DFT results

crystal & symmetry & method & result \\
\hline
MgIrCu$_{2}$ & P4/mmm & HSE & N(E) within ~0.2 eV of E$_{F}$ 0.420 states/eV per atom; ⟨v$_{F}$⟩ 5.829 10⁵ m/s \\
Ni2CrS4 & I-42m & DFT-LDA & N(E) within ~0.2 eV of E$_{F}$ 0.843 states/eV per atom \\